According to r²SCAN, RbGd2CuS4(130) (space group Cmcm, no. 63) (outermost layer a half layer of Cu, subsurface Rb, from the bulk band edges) has an E_vac − E_CBM of 2.98 eV.

According to HSE06, Y11Nb3O24(-112) (space group P1, no. 1) (outermost layer O, subsurface 3 O, from the bulk band edges) has an E_vac − E_CBM of 2.37 eV.

At the r²SCAN level, the (011) surface of CuAlTeS (space group I212121) (ending in Cu over Te, from the bulk band edges) shows an E_vac − E_CBM of 3.85 eV.

At the r²SCAN level, the (100) surface of LiSr4Si4N8F (space group P4nc) (ending in SrSi over N, from the bulk band edges) shows an E_vac − E_CBM of 0.21 eV.

At the r²SCAN level, BaCuCrTe3(010) (space group P21/m, no. 11) (4.2 Å thick layer) shows an E_vac − E_CBM of 4.53 eV.

At the HSE06 level, Mg2Cd2Te3Se(11-1) (space group C2, no. 5) (outermost layer MgCdTeSe, subsurface CdTe, from the bulk band edges) shows an E_vac − E_CBM of 3.84 eV.

According to HSE06, the (110) surface of Y3TaO7 (space group C2221) (ending in O over O, O and O, from the bulk band edges) has an E_vac − E_CBM of 2.65 eV.

At the HSE06 level, MgGa2V3O8(100) (space group C2/m, no. 12) (outermost layer Ga, subsurface V2O4, from the bulk band edges) shows an E_vac − E_CBM of 3.13 eV.

According to HSE06, ordered W0.75Mo0.25Se2(0001) (space group P-6m2, no. 187) (outermost layer Se, subsurface Mo, from the bulk band edges) has an E_vac − E_CBM of 3.81 eV.

According to HSE06, the (100) surface of AgBiF4 (space group P4/mmm) (ending in half a plane of AgF2 over BiF2, from the bulk band edges) has an E_vac − E_CBM of 3.78 eV.

At the HSE06 level, Ba2ZnTeO6(111) (space group Fm-3m, no. 225) (outermost layer a half layer of Zn, subsurface BaO3, from the bulk band edges) shows an E_vac − E_CBM of 3.14 eV.

At the HSEsol level, bismuth phosphate(100) (space group Cmcm, no. 63) (7.0 Å thick layer) shows an E_vac − E_CBM of 1.79 eV.

According to HSE06, the (100) surface of BaPdF5 (space group C2/c) (ending in F over F and BaPdF, from the bulk band edges) has an E_vac − E_CBM of 6.11 eV.

According to r2SCAN+D3(BJ), alpha-uranium trioxide(10-10) (space group P-3m1, no. 164) (16.3 Å thick layer) has an E_vac − E_CBM of 5.60 eV.

At the HSE06 level, mullite-type Al8O5(BO4)(BO3)3(101) (outermost layer 2 O, subsurface O, a half layer of Al2O2B4, Al and 2 O, from the bulk band edges) shows an E_vac − E_CBM of 2.74 eV.

According to HSE06, the (0001) surface of Ge3N4 (space group P31c) (ending in 3 N over Ge3N, from the bulk band edges) has an E_vac − E_CBM of 3.82 eV.

At the r²SCAN level, CuMnCrO4(011) (space group Imma, no. 74) (outermost layer a half layer of Mn, subsurface Cu, from the bulk band edges) shows an E_vac − E_CBM of 3.41 eV.

According to r²SCAN, mercuric fluoride(110) (space group Fm-3m, no. 225) (outermost layer HgF2, subsurface HgF2, from the bulk band edges) has an E_vac − E_CBM of 6.17 eV.

At the r²SCAN level, LaCrS3(101) (space group Pnma, no. 62) (outermost layer S, subsurface La, from the bulk band edges) shows an E_vac − E_CBM of 4.66 eV.

At the r²SCAN level, Na2H4Te2O7(001) (space group P-1, no. 2) (outermost layer NaO, subsurface O, from the bulk band edges) shows an E_vac − E_CBM of 1.79 eV.

At the HSE06 level, Mg4W2O9(001) (space group C2/c, no. 15) (outermost layer Mg, subsurface 3 O, from the bulk band edges) shows an E_vac − E_CBM of 1.49 eV.

According to PBEsol, YAgS2(001) (space group P-421m, no. 113) (8.2 Å thick layer) has an E_vac − E_CBM of 3.57 eV.

At the r²SCAN level, Al2SeO6(100) (space group Pnnm, no. 58) (outermost layer 2 O, subsurface O, from the bulk band edges) shows an E_vac − E_CBM of 5.00 eV.

At the HSE06 level, double perovskite barium magnesium tungstate(100) (outermost layer MgWO4, subsurface O, from the bulk band edges) shows an E_vac − E_CBM of 2.97 eV.